Q: What does r²SCAN+rVV10 give for SnCs2Te4 (Pnma)?
A: The cell volume is 1162 Å³ and the number of atoms in the cell is 28.

Task: estimate the r²SCAN+rVV10 result for Cd6TeSe5 (Pmm2).
Answer: cell volume (Z = 1) 352.1 Å³

Q: What does GGA-PBE give for Ti2CaSrO6 (P4/mmm)?
A: The cell volume is 119.9 Å³, the number of formula units Z is 1 and the volume per atom is 11.99 Å³.

Task: estimate the r²SCAN result for MgHfB3 (R-3m).
Answer: cell volume (hexagonal axes) 331.2 Å³, number of formula units Z 6 and volume per atom 11.04 Å³

Q: What does r²SCAN+rVV10 give for Cs3P2F12I (R-3c)?
A: The cell volume (hexagonal axes) is 2231 Å³ and the number of formula units Z is 6.

Task: estimate the r²SCAN+U result for Ni3MgNa2O8 (C2/m).
Answer: cell volume (28 atoms) 304.9 Å³

Task: estimate the GGA-PBEsol result for BaSrZrNbO6 (F-43m).
Answer: cell volume 551.8 Å³ and number of formula units Z 4

Q: What does HSE give for IrLa6Te2 (P-62m)?
A: The cell volume (9 atoms) is 276.4 Å³ and the volume per atom is 30.71 Å³.

Q: What does r²SCAN give for MgBa4 (I4/mmm)?
A: The cell volume (Z = 2) is 578.0 Å³ and the volume per atom is 57.80 Å³.

Task: estimate the r²SCANh result for K16N16O16ClF31 (P1).
Answer: cell volume (80 atoms) 1274 Å³ and volume per atom 15.93 Å³

Q: What does SevenNet-0 (machine-learned potential) give for RuNdSi3 (I4mm)?
A: The cell volume is 178.5 Å³, the number of atoms in the cell is 10 and the volume per atom is 17.85 Å³.

Task: estimate the r²SCAN result for Pt2Si3 (P63/mmc).
Answer: cell volume 159.1 Å³ and number of formula units Z 2